DFT results

* TiCoCuZn (space group No. 216): LDA (VWN) magnetic moment per atom 0.0 μB/atom
* Fe₃Co₂Ni (space group No. 164): r2SCAN meta-GGA magnetic moment per atom 2.2 μB/atom
* La₃Co₇Ni₂ (space group No. 166): r2SCAN meta-GGA magnetic moment per atom 0.2 μB/atom
* Sn₁₈Ge₅ (space group No. 217): r2SCAN meta-GGA magnetic moment per atom 0.0 μB/atom
* spinel MnV₂O₄: PBE0 magnetic moment per atom 0.4 μB/atom; vs experimental value: saturation moment per atom 0.293 μB (spinel)
* Zr₂NbS₆ (space group No. 12): r²SCAN+rVV10 magnetic moment per atom 0.0 μB/atom
* Cr2MnAl (space group P4mm): r2SCAN meta-GGA magnetic moment per atom 0.8 μB/atom
* Mn3SnGe2 (space group P6/mmm): rMGGAC magnetic moment per atom 1.2 μB/atom